When Na2Sr2NpO6 (C2/m) is calculated with r²SCAN+U, the Np 6d orbital occupancy per atom is 1.7, the VBM-referenced center of mass of the occupied Np 6d partial DOS is -2.74 eV, the Np 5f orbital occupancy per atom is 3.6, the VBM-referenced center of mass of the occupied Np 5f partial DOS is -1.07 eV, the O 2p orbital occupancy per atom is 4.9 and the VBM-referenced center of mass of the occupied O 2p partial DOS is -1.59 eV.
We ran PBEsol + SOC on InAuLa (P-62m, #189) and found that its ρ_a(300 K) is 73 micro-ohm cm and its c-axis resistivity at 300 K is 30 micro-ohm cm.
When Zr2Hf2S7Se (Cm) is calculated with DFT-r2SCAN, the calculated density is 4.910 g/cm^3, the mean distance to the closest neighbouring atom is 2.557 angstrom, the unit-cell edge length a is 12.70 angstrom, the b-axis lattice constant is 7.453 angstrom, the cell parameter along the c axis is 7.322 angstrom and the conventional unit cell angle β is 124.7 °.
We ran DFT-r2SCAN on Mo2CuYO8 (P1, #1) and found that its C45 is -13.7 GPa, its C46 is 3.6 GPa and its C56 is 5.7 GPa.
When kappa-FeMo4Hf9 is calculated with DFT-r2SCAN, the mean Bader basin volume V_Bader of Hf is 18.1 Å³, the mean Bader basin volume V_Bader of Mo is 22.0 Å³ and the mean Bader basin volume V_Bader of Fe is 21.7 Å³.
We ran PET-MAD-S 1.6+D3(BJ) (machine-learned potential) on ZnCaP (C2/m, #12) (+1% [010] uniaxial strain) (remark: without LO-TO splitting) and found that its highest optical phonon frequency at Γ is 291 cm-1.
We ran DFT-HSE06 on a Ga4AgCa(110) slab (C2/m, #12) (5.1 Å slab) (remark: doubtful: it includes the strain energy of another functional's geometry) and found that its surface energy γ is 0.6 J/m2.
When Mo2Ta2CN3 (P3m1, #156) (-1% [0001] uniaxial strain) is calculated with DFT-PBEsol, the density of states within about 0.2 eV of the Fermi energy is 0.309 states/eV per atom, the strain energy is 2.424 meV per atom and the tension-positive uniaxial stress is -7.339 GPa.